Computed values

crystal, method, remark, result
Sb (0001)/single-layer SnO junction, r2SCAN+rVV10 with HSE06 band edges, "this method failed a lab check: a barrier's change between two contacts, against spectra", electron Schottky barrier 1.78 eV; hole Schottky barrier 2.21 eV
TiO₂ (001) (anatase structure) covered by Ta (110), r2SCAN+rVV10 with HSE06 band edges, -, electron Schottky barrier 0.07 eV
"C₄₉-TiSi₂/Si (001) Schottky contact, with interfacial Au", r2SCAN with HSE06 band edges, this method failed its lab check, electron Schottky barrier 0.84 eV; hole Schottky barrier 0.28 eV
HfO₂ (001) (baddeleyite structure) covered by CoAl (110), r2SCAN+rVV10 with HSE06 band edges, -, electron Schottky barrier 1.67 eV
a-Al₀.₉Nd₀.₁O₁.₀₉N₀.₂₇/SiGe insulator-semiconductor interface, r2SCAN with hybrid band edges, a learned potential made the glass; this method failed its lab check; 4f levels left out, conduction band lineup (Al₀.₉Nd₀.₁O₁.₀₉N₀.₂₇ measured from SiGe) 2.13 eV; valence band lineup (SiGe measured from Al₀.₉Nd₀.₁O₁.₀₉N₀.₂₇) 2.737 eV
Ti₂AlC (0001) deposited on MoO₃ (100), r2SCAN+rVV10 with HSE06 band edges, this method failed a lab check: a barrier's change between two metals on one substrate, electron Schottky barrier 0.19 eV; hole Schottky barrier 3.02 eV
PtSe₂ (0001) deposited on LaCuO₂ (01-12), r2SCAN+rVV10 with HSE06 band edges, this method failed a lab check: a barrier's change between two metals on one substrate, electron Schottky barrier 2.67 eV; hole Schottky barrier 1.14 eV
Cu₂GeTe₃ (010) deposited on La₂Pd₂O₅ (100), r2SCAN+rVV10 with HSE06 band edges, this method failed a lab check: a barrier's change between two metals on one substrate, electron Schottky barrier 1.21 eV; hole Schottky barrier 1.65 eV